Q: What does PBEsol with the coupling to phonons, with spin-orbit coupling give for rock-salt tantalum carbide (No. 225)?
A: The Sommerfeld constant γ calculated with spin-orbit interaction is 2.59 mJ/(mol K²).
When it is measured, the Sommerfeld coefficient is 3.2 mJ/(mol K²) (nearly stoichiometric, composition closest to 1:1).